Computed values

We ran r2SCAN on ScAgGeS₃ (Cmcm) and found that its electron effective mass along the a axis is 0.26 m0, its electron effective mass along c is 0.64 m0 and its electron effective mass along b is 2.3 m0.
We ran r2SCAN+rVV10 on ZnCd₃Cl₈ (R3̄m) and found that its in-plane electron effective mass m*ab is 0.37 m0 and its electron effective mass along c is 0.43 m0.
When alpha-KAlN₄H₈ is calculated with r2SCAN, the electron effective mass along b is 0.48 m0, the electron effective mass along the a axis is 0.51 m0 and the electron effective mass along c is 0.51 m0.
We ran r2SCAN on CuRb₃O₃ (P1̄) and found that its electron effective mass along an axis tilted 4 degrees from [011̄] is 6.3 m0 and its electron effective mass along an axis tilted 18 degrees from [11̄1̄] is 40 m0.